DFT results

We ran r2SCAN+rVV10 on KTlPbS2 (C2/m) and found that its volume is 31 Å³ per atom.

When a statistically disordered mixed crystal of PbxBa1−xS (x = 0.491) (Fm-3m) is calculated with r2SCAN+rVV10, the mixing energy is 12.7 meV/atom, the interaction parameter is 0.102 eV per shared site, the density is 5.71 g/cm³ and the volume above Vegard's law is 0.8 %.